DFT results

formula, symmetry, case, functional, remark, result
indium tantalate (InTaO4), No. 65, p-type transport, HSE06 + SOC, -, Seebeck coefficient at 900 K (doping 1e+18 per cm³) 788 μV/K; Seebeck coefficient at 900 K (doping 1e+19 per cm³) 590 μV/K; Seebeck coefficient at 900 K (doping 1e+20 per cm³) 395 μV/K; Seebeck coefficient at 900 K (doping 1e+21 per cm³) 227 μV/K
NaFr4Cl5, No. 166, -, r2SCAN+rVV10 shifted to the HSE06 gap, -, refractive index at long wavelengths 1.63; electronic permittivity 2.67; refractive index at 589 nm 1.65; birefringence at long wavelengths 0.006; birefringence at 589 nm 0.007; Abbe number 46
Cmcm CrB(111) on I4/mmm Ba2ZrS4(001), -, -, r2SCAN+rVV10, this method failed a lab check: work of separation, work of separation 1.10 J/m²
Sn2GaZn, No. 160, -, DFT (r2SCAN), -, reflectance (450 nm) 72 %; reflectance (550 nm) 69 %; reflectance (633 nm) 75 %; reflectance (650 nm) 76 %
BiZn2Ca5, No. 140, -, DFT (r2SCAN), -, mean Bader charge (Ca) 1.25 e; mean Bader charge (Zn) -1.91 e; mean Bader charge (Bi) -2.43 e
TiTa3O6, R-3, temperature: 300, "Boltzmann equation in PET-MAD, on a structure that the potential relaxed and DFT didn't", -, "mean lattice thermal conductivity at 300 K by the Boltzmann equation in a learned potential 6.03 W/(m K); lattice thermal conductivity in its best direction at 300 K by the Boltzmann equation in a learned potential 7.08 W/(m K); lattice thermal conductivity in its worst direction at 300 K by the Boltzmann equation in a learned potential 5.51 W/(m K); ratio of the best direction's lattice thermal conductivity to the worst's at 300 K by the Boltzmann equation in a learned potential 1.28; mean lattice thermal conductivity with one isotope of each element at 300 K by the Boltzmann equation in a learned potential 6.03 W/(m K); mean width of the phonons, as a share of their frequency, at 300 K by the Boltzmann equation in a learned potential 1.71 %"
ZrCuRbTe3, No. 11, -, r2SCAN+rVV10, -, "band centre from the valence band top (filled shells, Te 5s) -11.32 eV; electrons per atom (filled shells, Te 5p) 4.7; band centre from the valence band top (filled shells, Te 5p) -2.87 eV"
ZrOSe, P4/nmm, -, r2SCAN shifted to the HSE06 gap, -, refractive index at 589 nm (across c) 3.82; refractive index at 589 nm (along c) 3.71
C19H17ClO2, No. 2, -, r2SCAN+rVV10, -, hole mass (at 6° from the normal to the ab plane) 10 m_e; hole mass (at 9° from the normal to the bc plane) 18 m_e; hole mass (at 7° from b) 24 m_e
LaNi4O12As3, No. 1, (1 1 0) slab, DFT (r2SCAN), may be polar, surface energy 0.68 J/m²
CoIrSn4, P4/mmm, -, DFT (r2SCAN), -, colour CIELAB (L*) 77; colour CIELAB (a*) -5; colour CIELAB (b*) 3; colour CIELAB (C*) 6
rocksalt strontium oxide, No. 225, "La(Sr) defect, at the allowed chemical potentials that minimize its formation energy", r2SCAN with HSE06 band edges, further charges may be stable, formation energy with Fermi level at valence band top (charge +1) -4.04 eV; formation energy with Fermi level at valence band top (charge 0) 0.73 eV
Pt4Ba3As4, No. 71, (1 1 4) slab, DFT (r2SCAN), -, surface energy 0.67 J/m²
La2Pd3Ga4Si, P-4m2, -, DFT (r2SCAN), -, nearest neighbours (Pd–Ga) 2.48 Å; nearest neighbours (Ga–Si) 2.57 Å; nearest neighbours (La–Ga) 3.30 Å
Fe4WO9, P-1, -, r2SCAN+U, -, magnetic moment 0.00 μB per atom
PdLa2BaO5, No. 127, 600 K, DFT (r2SCAN), -, lattice thermal conductivity (a) 1.5 W/(m K); lattice thermal conductivity (b) 1.5 W/(m K); lattice thermal conductivity (c) 1.6 W/(m K)
ErNaCl4, No. 13, -, r2SCAN+rVV10, -, electron density of states mass 2.7 m_e; effective density of conduction states at 300 K 1.1e+20 per cm³; distance to the next conduction band 0.00 eV; hole mass 5.1 m_e; hole density of states mass 8.1 m_e; effective density of valence states at 300 K 5.8e+20 per cm³
Ca3PBr3, No. 221, -, r2SCAN+D3(BJ)-ATM, -, lowest optical phonon at the zone centre (negative if imaginary) 43.91 cm⁻¹; mean electronic relative permittivity 4.497; long-wavelength refractive index (mean over directions) 2.120; birefringence (extraordinary less ordinary index) 0.000
LuSbSe3, No. 15, -, r2SCAN+rVV10, -, bulk modulus 25 GPa
Sc4HfRu5, P4/mmm, -, DFT (r2SCAN), "metallic, and in good metals electrons carry most of the heat", bulk over shear modulus 2.37; longitudinal sound speed 5.39 km/s; transverse sound speed 2.80 km/s; mean sound speed 3.13 km/s; Debye temperature 367 K; minimum lattice thermal conductivity 0.95 W/(m K)
C6H15NO4, P-3, -, r2SCAN+rVV10, -, formation energy -0.36 eV per atom
Mn2FeGa, P4/mmm, -, DFT (r2SCAN), -, nearest neighbours (Mn–Fe) 2.63 Å; nearest neighbours (Mn–Ga) 2.63 Å
SrRuRhSi2, I-4m2, -, DFT (r2SCAN), -, shear modulus 71.1 GPa; Young's modulus 168 GPa; Poisson ratio 0.18; density 6.37 g/cm³; hydrostatic bulk modulus 77.3 GPa; universal anisotropy index 1.1
SrLi2AsH, No. 63, "(1 0 0) slab, d_slab = 6.3 Å", DFT (LDA), -, surface electron affinity 2.78 eV
AlAuHf, No. 189, -, DFT (r2SCAN), -, mean Bader basin volume (Hf) 14.4 Å³; mean Bader basin volume (Au) 31.3 Å³; mean Bader basin volume (Al) 8.7 Å³
carbon disulfide (CS2), No. 136, "+2.25% (001) biaxial strain, out-of-plane dimension fixed", PET-OMAD-S+D3(BJ) (machine-learned potential), doubtful: it relaxed to a cell whose proportions differ from the given one's by over 8%, lowest optical phonon at the zone centre (negative if imaginary) 38.42 cm⁻¹
Zn2AuCu2, No. 127, -, DFT (r2SCAN), -, "electrons per atom (filled shells, Cu 3d) 9.8; band centre from the Fermi level (filled shells, Cu 3d) -3.30 eV; electrons per atom (filled shells, Au 5d) 9.8; band centre from the Fermi level (filled shells, Au 5d) -4.76 eV; electrons per atom (filled shells, Zn 3d) 10; band centre from the Fermi level (filled shells, Zn 3d) -7.68 eV"
RhMg2Sc, No. 139, -, DFT (r2SCAN), -, mean Bader basin volume (Sc) 12.7 Å³; mean Bader basin volume (Mg) 15.7 Å³; mean Bader basin volume (Rh) 33.1 Å³
MAX-phase GaTi2N, -, "Pb(Ti) defect, 1-in-16 replacement", SG4, doubtful: it includes the strain energy of another functional's geometry, substitution energy 5.28 eV
FeZnSi2O6, No. 15, 300 K, r2SCAN+U, -, frequency below which heat is carried in 100 nm grains (50%) 86 cm-1; frequency below which heat is carried in 100 nm grains (90%) 333 cm-1
Hf3O3N2, Cm, "Al on Hf's site, site 2a at 0.73 0 0.88", r2SCAN with HSE06 band edges, -, transition level above valence band (0/-1) 0.95 eV; transition level below conduction band (0/-1) 3.60 eV
AlBeLa3S7, No. 173, La(Al) defect, hybrid DFT (HSE06), -, transition level above valence band (0/-2) 2.67 eV; transition level below conduction band (0/-2) 0.33 eV